Computed values

## trigonal NaWAsO6 [P312, #149], ion: Na, by: vacancy
the learned potential PET-MAD (on structures that it relaxed and DFT didn't) results
migration barrier for Na by vacancies, by a learned potential: 1.09 eV
migration barrier for Na by vacancies in all three directions, by a learned potential: 2.00 eV

## orthorhombic sodium cuprate(III) (NaCuO2) [Cmcm, #63], ion: Na, by: vacancy
the learned potential PET-MAD (on structures that it relaxed and DFT didn't) results
migration barrier for Na by vacancies, by a learned potential: 0.02 eV
migration barrier for Na by vacancies in all three directions, by a learned potential: 2.32 eV

## Na2ZnSn2S6 [Fdd2], ion: Na, by: vacancy, directions: 1
a learned potential (on structures that it relaxed and DFT didn't) results
migration barrier for Na by vacancies, by a learned potential: 0.25 eV